FeSbS (Pmn21); PBEsol+SOC; density of states within about 0.2 eV of the Fermi energy: 0.666 states/eV per atom; highest spin moment of any atom: 0.564 μB; maximum absolute local orbital moment: 0.029 μB
PtCoSi (#216); PBEsol+SOC; density of states within about 0.2 eV of the Fermi energy: 0.537 states/eV per atom
fluorite PaO₂, (311) face, 8.1 Å thin film; r2SCAN; density of states within about 0.2 eV of the Fermi energy: 1.217 states/eV per atom
La₃In₂ (#71), biaxially strained by -3.6% in the (010) plane, cell otherwise fixed; WC; density of states within about 0.2 eV of the Fermi energy: 0.871 states/eV per atom